- C5H12S4 (space group I-4, no. 82): r2SCAN+rVV10 formation energy -0.14 eV atom⁻¹
- vaterite-type GdBO3 (space group C2/c, no. 15): r²SCAN maximum phonon frequency 1184 cm⁻¹, DOS-weighted average phonon frequency ωav 497 cm⁻¹, equivalent Debye temperature for the first phonon frequency moment 954 K, largest phonon band gap 54 cm⁻¹, energy of zero-point lattice vibrations 92.5 meV per atom, constant-volume specific heat capacity at 298 K 0.367 J/g·K
- MnPdF6 (space group R-3, no. 148), (10-11) facet, top layer a half layer of Mn, then F: r2SCAN+U direction-averaged surface stress (tensile positive) -0.8 N/m
- LaRhAsF (space group P4/nmm): r²SCAN density of states at the Fermi energy 0.29 per eV per atom
- wurtzite GaAs (space group P63mc): r²SCAN G-modulus 47.1 GPa, Young's modulus (Y) 116 GPa, Poisson coefficient 0.23, ρ_calc 5.28 g/cm3, bulk modulus −V(∂P/∂V) 72.1 GPa, universal elastic anisotropy (AU) 0.21 [experiment: GaAs (F-43m): Young's modulus 117 GPa, Poisson's ratio 0.24; GaAs (cubic, F-43m): density 5.3 g/cm³ (single crystal), bulk modulus 75 GPa; GaAs (zincblende, F-43m): shear modulus 48.8 GPa (isotropic polycrystal average)]
- Cd2Fe3O8 (space group C2): r2SCAN + SOC spin-only saturation magnetization μ₀M_s 0.15 T
- dimorphite (As4S3) (space group Pnma, no. 62): r2SCAN+rVV10 hole effective mass along c 0.79 m0, mh* (∥ b) 1.2 m0, effective hole mass parallel to a 5.8 m0
- Mg2ZnAs2 (space group P3m1), -0.75% biaxial strain in the (0001) plane: r²SCAN strain-induced change in total energy 1.130 meV per atom, average in-plane stress (tensile positive) -1.188 GPa
- ErTl3 (space group Pm-3m, no. 221): r²SCAN dNN(Er–Tl) 3.33 Å
- C12H8Cl2N2Pb (space group C2/c, no. 15): r2SCAN+rVV10 (remark: without LO-TO splitting) ω_max(Γ) 3166 cm⁻¹
- CuRuTeO6 (space group C2/c, no. 15): PBEsol+U highest polar LO phonon frequency 684 cm⁻¹
- Ta2Mo3W3 (space group Pmmm), 1 + 1 superlattice: PBEsol electronic DOS in a window of about ±0.4 eV centered on the Fermi energy 0.434 states/eV per atom, GH 123.4 GPa, VRH Young's modulus 322.7 GPa, Hill-averaged Poisson ratio 0.307, polycrystalline P-wave velocity 5.327 km s⁻¹, speed of sound (shear waves, polycrystal) 2.808 km s⁻¹
- Fe3Ni2Pd3 (space group Pmmm): r2SCAN + SOC orbital magnetic moment of nickel with spins along the b axis 0.051 μ_B
- LaScP (space group P4/nmm): r²SCAN formation energy -1.18 eV atom⁻¹
- NiAlTe (space group R3m): r2SCAN+rVV10 ħω_p 2.25 eV, root mean square (RMS) electron velocity on the Fermi surface 4.24 ×10⁵ m/s, product of resistivity and mean free path 44.1 ×10⁻¹⁶ Ω m², lowest free-carrier plasma energy 1.86 eV, largest principal value of ωp 2.43 eV, product of bulk resistivity and mean free path (ρ0λ) along the optimal axis 37.4 ×10⁻¹⁶ Ω m²
- Al4(P2S6)3 (space group C2, no. 5), point defect v_{S}, direct coordinates 0.08 0.02 0.76, Wyckoff symbol 4c: DD-RSH-CAM (+/2+) charge transition level above the VBM 0.18 eV, (+/2+) charge transition level below the CBM 3.52 eV, (0/+) charge transition level above the VBM 0.62 eV, (0/+) charge transition level below the CBM 3.09 eV
- SrBiFeTiO6 (space group R3): r²SCAN highest zone-centre vibrational wavenumber excluding the longitudinal-optical (LO) shift 753 cm⁻¹, ratio of strongest-line to total infrared intensity (I_max/I_tot) 29 %, maximum IR mode intensity 4066 km/mol per formula unit, volume-normalised total infrared band strength 112.54 km/mol per Å³, position of the strongest IR band 243 cm⁻¹
- 4H-ZnS (space group P6_3mc, no. 186), +2% [11-20] uniaxial strain, lateral dimensions fixed: r2SCAN+rVV10 calculated min. direct gap 2.583 eV [experiment: unstrained ZnS (4H, P63mc): band gap 3.85 eV]
- BSe (space group P-3m1, no. 164): G0W0+BSE binding energy E_bind of the lowest momentum-direct exciton 0.258 eV, photon energy of the first optically allowed exciton resonance 4.166 eV, real part of the complex refractive index at 589 nm with excitonic effects 2.731
- ordered AlAs0.2Sb0.8 (space group I-4, no. 82), at 0.5 gigapascals: PBEsol lowest q = 0 optical phonon frequency ν_opt (minus sign if imaginary) 78.37 cm⁻¹, κl,avg (300 K) 27.67 W m-1 K-1, lattice thermal conductivity κ⊥ (normal to c) at 300 K 27.94 W m-1 K-1, κL along the c axis at 300 K 27.14 W m-1 K-1, average κL at 300 K (isotopically pure) 28.07 W m-1 K-1
- tetragonal MnIr (110) on a hexagonal CdS (10-10) substrate: r2SCAN+rVV10 shortest nearest-neighbor distance across the interface 2.33 Å, dipole-induced potential shift at the interface -0.0264 eV
- manganite (MnO(OH)): r2SCAN+U dNN(O–H) 1.01 Å, dNN(Mn–O) 1.89 Å
- hexagonal HfB2 (10-11) on an orthorhombic YGe (010) substrate: r2SCAN+rVV10 interfacial work of separation 2.90 J/m², shortest nearest-neighbor distance across the interface 2.29 Å, contact potential difference Φ(HfB2) − Φ(YGe) -0.148 eV
- AgScP2S6 (space group P-31c), Sc vacancy: HSE06 (remark: further charges may be stable) (-/0) charge transition level above the VBM 0.78 eV, (-/0) charge transition level below the CBM 2.18 eV, (3-/2-) charge transition level above the VBM 1.96 eV, (3-/2-) charge transition level below the CBM 1.00 eV